HSE06 run on tetragonal barium platinum tin germanide (BaPtSnGe2) [I4mm, #107] finished: density of states within about 0.2 eV of the Fermi level = 0.307 states/eV per atom
WC run on niobium tungsten telluride (NbWTe4), ultrathin sheet, +2% uniaxial strain in its plane, at right angles to a shortest lattice vector finished: density of states within about 0.2 eV of the Fermi level = 0.685 states/eV per atom
r²SCAN run on tetragonal intermetallic V2Cr3 [I4/mmm, #139], -1% biaxial strain in the (001) plane finished: density of states within about 0.2 eV of the Fermi level = 0.633 states/eV per atom, energy relative to the unstrained cell = 3.975 meV/atom, mean in-plane stress, positive in tension = -5.235 GPa
BEEF-vdW run on tetragonal lanthanum cobalt boride (LaCo2B2) [I4/mmm, #139] finished: density of states within about 0.2 eV of the Fermi level = 0.450 states/eV per atom, Drude plasma energy (mean over directions) = 3.684 eV, Drude plasma energy (in the basal plane) = 3.327 eV, Drude plasma energy (along c) = 4.311 eV, resistivity times mean free path, ρλ (mean over directions) = 14.88 10⁻¹⁶ Ω m², resistivity times mean free path, ρλ (in the basal plane) = 17.93 10⁻¹⁶ Ω m²
LDA run on tetragonal intermetallic Hf4Nb4Mo [I4/mmm, #139] finished: density of states within about 0.2 eV of the Fermi level = 1.490 states/eV per atom
LDA run on cubic intermetallic Ti2MoGa [Fm-3m, #225] finished: density of states within about 0.2 eV of the Fermi level = 0.628 states/eV per atom, mean Fermi velocity = 3.629 10⁵ m/s
PBEsol run on TaAu2Al [P63/mmc], on the lattice of ZrAu2Al finished: density of states within about 0.2 eV of the Fermi level = 0.502 states/eV per atom
PBEsol+SOC run on hexagonal manganese tungsten phosphide (MnWP2) [P63/mmc, #194] finished: density of states within about 0.2 eV of the Fermi level = 0.497 states/eV per atom, largest spin moment on one atom = 1.609 μB, largest orbital moment on one atom, in size = 0.014 μB
vdW-DF run on cubic intermetallic NbRuFeIn [F-43m, #216], +1.5% biaxial strain in the (001) plane finished: density of states within about 0.2 eV of the Fermi level = 0.302 states/eV per atom, mean Fermi velocity = 1.738 10⁵ m/s, energy relative to the unstrained cell = 6.491 meV/atom, mean in-plane stress, positive in tension = 4.151 GPa
rVV10 run on rhombohedral TiSTe [R-3m, #166] finished: density of states within about 0.2 eV of the Fermi level = 0.499 states/eV per atom, shear modulus (Hill average) = 17.80 GPa, Young's modulus (Hill average) = 45.43 GPa, elastic constant C11 = 90.83 GPa, elastic constant C12 = 26.77 GPa, elastic constant C13 = 13.30 GPa
r²SCAN run on orthorhombic intermetallic Au3Sn2 [Fdd2, #43], (1 0 0) facet, 8.6 Å film finished: density of states within about 0.2 eV of the Fermi level = 0.332 states/eV per atom
r²SCAN run on CaIr4Si2 [P42/mnm], (001) surface, 7.6 Å film finished: density of states within about 0.2 eV of the Fermi level = 0.740 states/eV per atom
HSE06 run on hexagonal intermetallic La2CrAl3 [P63/mmc, #194], (10-10) facet, 4.9 Å film finished: density of states within about 0.2 eV of the Fermi level = 0.630 states/eV per atom, spin polarisation near the Fermi level = -0.79 %, largest spin moment on one atom = 3.909 μB
BLYP run on tetragonal ordered Zr0.5Ti0.5PdSi2 [P4mm, #99] finished: density of states within about 0.2 eV of the Fermi level = 0.666 states/eV per atom
optB88-vdW run on In3B2As5 [I-4m2] finished: density of states within about 0.2 eV of the Fermi level = 0.066 states/eV per atom
SCAN+rVV10 run on cubic intermetallic ZrTaNb2 [Fm-3m, #225] finished: density of states within about 0.2 eV of the Fermi level = 1.622 states/eV per atom, mean Fermi velocity = 4.599 10⁵ m/s
r²SCAN run on NaHgBr3 [Pm-3m] finished: density of states within about 0.2 eV of the Fermi level = 0.146 states/eV per atom
PBEsol run on VCd3 [Pm-3m], on the lattice of NbCd3 finished: density of states within about 0.2 eV of the Fermi level = 1.107 states/eV per atom, mean Fermi velocity = 2.407 10⁵ m/s, spin polarisation near the Fermi level = 9.49 %, largest spin moment on one atom = 1.550 μB
OFR2 run on trigonal Ti3AsO2 [P-3m1, #164] finished: density of states within about 0.2 eV of the Fermi level = 0.793 states/eV per atom
rev-vdW-DF2 run on tetragonal titanium niobium antimonide (Ti2NbSb) [P4/mmm, #123], (1 1 0) facet, 12.2 Å film finished: density of states within about 0.2 eV of the Fermi level = 0.919 states/eV per atom
PBEsol run on cubic manganese iron rhodium germanide (MnFeRhGe) [F-43m, #216], -2.4% biaxial strain in the (111) plane finished: density of states within about 0.2 eV of the Fermi level = 0.610 states/eV per atom, mean Fermi velocity = 1.806 10⁵ m/s, spin polarisation near the Fermi level = 90.72 %, largest spin moment on one atom = 2.936 μB, magnetocrystalline anisotropy (positive for an easy axis) = -0.031 meV/atom, magnetocrystalline anisotropy per volume (positive for an easy axis) = -0.419 MJ/m³
r2SCAN+SOC run on cubic intermetallic Ta3Sn [Pm-3n, #223] finished: density of states within about 0.2 eV of the Fermi level = 1.092 states/eV per atom
LDA run on tetragonal intermetallic AgInSn2 [P4/mmm, #123] finished: density of states within about 0.2 eV of the Fermi level = 0.387 states/eV per atom, mean Fermi velocity = 9.656 10⁵ m/s
rev-vdW-DF2 run on monoclinic scandium zirconium iron germanide (ScZrFeGe2) [C2/m, #12] finished: density of states within about 0.2 eV of the Fermi level = 0.718 states/eV per atom
vdW-DF3-opt1 run on ZrIr2Zn [P4/mmm] finished: density of states within about 0.2 eV of the Fermi level = 0.227 states/eV per atom, mean Fermi velocity = 5.807 10⁵ m/s
BLYP run on Hf5C4N [Immm] finished: density of states within about 0.2 eV of the Fermi level = 0.148 states/eV per atom
vdW-DF3-opt2 run on Zr2TiNi [P4mm] finished: density of states within about 0.2 eV of the Fermi level = 1.073 states/eV per atom, mean Fermi velocity = 2.417 10⁵ m/s
MS0 run on intermetallic V2Al3, thin (100)-oriented layer, about 9 Å thick ({310} on the underlying cubic axes) finished: density of states within about 0.2 eV of the Fermi level = 0.686 states/eV per atom
r2SCAN+D3(BJ)-ATM+SOC run on Hf2TiSe4Te2 [C2/m] finished: density of states within about 0.2 eV of the Fermi level = 0.234 states/eV per atom
optB86b-vdW run on tetragonal yttrium lutetium aluminum oxide (Y2LuAlO) [P4/mmm, #123], at 15 GPa finished: density of states within about 0.2 eV of the Fermi level = 0.475 states/eV per atom
PBEsol run on orthorhombic tungsten vanadium boride (W2VB4) [Immm, #71] finished: density of states within about 0.2 eV of the Fermi level = 0.385 states/eV per atom, shear modulus (Hill average) = 215.4 GPa, Young's modulus (Hill average) = 532.6 GPa, Poisson's ratio (Hill average) = 0.236, longitudinal speed of sound in a polycrystal = 7.236 km/s, transverse speed of sound in a polycrystal = 4.252 km/s
rev-vdW-DF2 run on monoclinic Pt2MoSe4Te2 [Cm, #8] (remark: doubtful: the average over energy may be far from the value at the Fermi level itself, and can even change the other way) finished: density of states within about 0.2 eV of the Fermi level = 0.500 states/eV per atom